formula  symmetry  experiment  functional  E_f [eV/atom]
Sb3SeTi5  No. 193  -  r2SCAN  -0.7
LaLiSiSn  No. 63  -  r2SCAN  -0.7
full-Heusler HfNi2Sn  Fm-3m  -  MACE-MPA-0 (machine-learned potential)  -0.5
MgTiB4  P6/mmm  -  r2SCAN  -0.6
CoGe2MnSr  No. 129  -  r2SCAN  -0.4
BeS4Zn3  No. 215  -  PBEsol  -0.9
C4Ta2UW  No. 194  -  r2SCAN  -0.4
Pt3Si  No. 12  Pt3Si (phase not stated): formation enthalpy = -211 kJ/mol (298 K)  r2SCAN  -0.5
Ce4ZrO10  R-3m  -  r2SCAN  -3.7
As9Ga8Zn  No. 119  -  r2SCAN  -0.4
Ba2FeO6W  No. 225  -  HSE06  -2.5
CaPd3PbS2  R-3m  -  r2SCAN  -0.8
AgF3  No. 20  -  r2SCAN  -1.1
HfPtSi  No. 11  -  r2SCAN  -1.2
A15 IrMo3  -  -  r2SCAN  -0.1
O6TaTlW  No. 74  -  r2SCAN  -2.4
Yb2AsS  R-3m  -  r2SCAN  -2.0
AuKORb2  No. 123  -  PBEsol  -0.7
AuPd2In  P3m1  -  r2SCAN  -0.1
Bi2NaPb  No. 123  -  r²SCAN+rVV10  -0.2
PdTa  No. 129  -  PBE  -0.4
orthorhombic B2Ru  -  -  MACE-MPA-0 (machine-learned potential)  -0.3
Fe4Ni5Si3  No. 44  -  r2SCAN  -0.3
Mo3P2SiZr3  No. 189  -  r2SCAN  -1.0